1. BiInTe (Pnma), temperature: 300, bands: hse06, carriers: holes, doping: 19: AMSET without the carriers' screening of phonons (r2SCAN's bands fitted to HSE06's, with spin-orbit coupling) mobility of holes at 300 K by AMSET 115 cm²/(V s), mobility of holes at 300 K by AMSET along the second-best axis 133 cm²/(V s), share of polar phonons in the pure crystal's scattering of holes at 300 K 86 %, rate at which polar phonons scatter holes in the pure crystal at 300 K 29.8 per ps, mobility with 10¹⁹ holes per cm³ at 300 K by AMSET 76 cm²/(V s), conductivity with 10¹⁹ holes per cm³ at 300 K by AMSET 121 S/cm
2. CH3NdO7S (P4_1, no. 76): r2SCAN+rVV10 shear modulus 26.9 GPa, Young's modulus 67.5 GPa, Poisson ratio 0.26, density 3.68 g/cm³, hydrostatic bulk modulus 45.6 GPa, universal anisotropy index 1.2
3. Sc5Co2Ge (I4/mcm): r²SCAN mean Bader charge (Sc) 1.37 e, mean Bader charge (Co) -2.12 e, mean Bader charge (Ge) -2.60 e
4. Ta4CoNi (Cccm): DFT-LDA density of states within about 0.4 eV of the Fermi level 0.920 states/eV per atom
5. UAu2 (P6/mmm): GGA-PBEsol (remark: not the ground state) formation energy -0.22 eV per atom
6. Ag2NpI8 (C2/m, no. 12): r2SCAN+rVV10 shifted to the HSE06 gap refractive index at long wavelengths 2.29, electronic permittivity 5.26, refractive index at 589 nm 2.61, birefringence at long wavelengths 0.390, birefringence at 589 nm 0.773, onset of direct absorption at 1 per μm 1.85 eV
7. Y4BiAs3 (P6_3/mmc, no. 194): r2SCAN+rVV10 shear modulus 49.5 GPa, Young's modulus 122 GPa, Poisson ratio 0.24, density 6.29 g/cm³, hydrostatic bulk modulus 77.2 GPa, universal anisotropy index 0.31
8. ordered Hf0.75Zr0.25Se2 (P2/m, no. 10): B3LYP computed smallest direct gap 1.005 eV